Computed values

| Compound | Space group | Case | Theory | Remark | Calculated bandgap [eV] |
|---|---|---|---|---|---|
| ordered Mg0.25Cd0.75Te | P-43m | - | HSE06 | - | 2.00 |
| Ga5NPAs3 | P1 | P1 configuration, 45% heteroatomic pairs | HSE06 | - | 0.72 |
| AgZrBr6 | C2/m | - | HSE06 | - | 0.93 |
| Cs6ReP4 | P63mc | - | HSE06 | - | 0.00 |
| TaMnRuSn | F-43m | - | r2SCAN | - | 0.17 |
| NbSeF2 | Cmmm | - | r2SCAN | - | 0.42 |
| Ca3ScTe4 | Cmmm | - | r2SCAN+rVV10 | - | 0.00 |
| Al3BNP3 | Cm | (010) slab, 3.5-Å-thick slab | PBEsol | - | 2.15 |
| InGa3Te2Se2 | Cm | sheet, 1 layer | r2SCAN | - | 1.19 |
| LuS2 | P21/c | - | HSE06 | - | 1.19 |
| Sr2MnReO6 | Fm-3m | 8 GPa | LAK | doubtful | 0.00 |
| TiNiSb | F-43m | - | r2SCAN | - | 0.00 |